Mg5IrAg4 [P4/mmm] was studied in DFT-r2SCAN, where its DOS(E_F) equals 0.29 per eV per atom. In on the La site in SrLaInO4 [Pca21, orthorhombic] (growth conditions giving the lowest defect formation energy) was studied in r2SCAN with HSE06 band edges, where its formation energy (charge 0, Fermi level at VBM) equals 0.93 eV, its formation energy (charge -1, Fermi level at VBM) equals 4.73 eV and its formation energy (charge -2, Fermi level at VBM) equals 7.58 eV. Fr2LiGaF6 [P-3m1, trigonal] was studied in DFT-r2SCAN, where its m*_DOS (electrons) equals 0.43 m0, its electron effective density of states (Nc) at room temperature equals 7e+18 cm⁻³, its gap to the next-higher conduction band equals 2.14 eV, its m_h* equals 19 m0, its density of states effective mass of holes equals 23 m0 and its VB effective density of states at room temperature equals 2.7e+21 cm⁻³. Within r2SCAN+U and HSE06, Y5Co2O12 [P1, triclinic] is found to have a wavenumber ν̃ of the most intense IR line of 580 cm-1, a band strength A of the most intense IR absorption of 1545 km/mol, a total intensity of the IR-active modes of 18380 km/mol and a maximum polar LO phonon wavenumber of 721 cm-1.